Computed values

1. AgSc4AlSe8 in P-42m, No. 111, uniaxially strained by -1.2% along [100]: GGA-PBEsol hole eff. mass (directional harmonic avg.) 0.968 mₑ, E_strain 0.173 meV atom⁻¹, σ_uniaxial (tensile > 0) -0.157 GPa
2. C32H30O8S2 in P-1, No. 2, at a pressure of 2 GPa: HISS (remark: doubtful) hole eff. mass (directional harmonic avg.) 6.728 mₑ
3. Li2Au2TiS4 in I-42m, No. 121: GGA-PBEsol hole eff. mass (directional harmonic avg.) 0.551 mₑ, isotropic shear modulus μ (Hill approximation) 15.59 GPa, modulus of elasticity (Hill average) 41.15 GPa, second-order elastic constant C11 97.32 GPa, second-order elastic constant C12 38.92 GPa, second-order elastic constant C13 23.75 GPa
4. Cs2KYBr6 in Fm-3m, No. 225: r²SCAN (remark: doubtful) hole eff. mass (directional harmonic avg.) 1.797 mₑ